Calculated properties

| crystal | space group | functional | refractive index extrapolated to infinite wavelength | high-frequency dielectric constant ε_∞ | n(589 nm) | long-wavelength Δn | 589 nm birefringence | E_onset (direct absorption, α = 1/μm) [eV] |
|---|---|---|---|---|---|---|---|---|
| CoLi₈O₆ | P6₃cm, no. 185 | r²SCAN+U shifted to the HSE06 gap | 1.85 | 3.42 | 1.97 | 0.003 | 0.026 | 2.68 |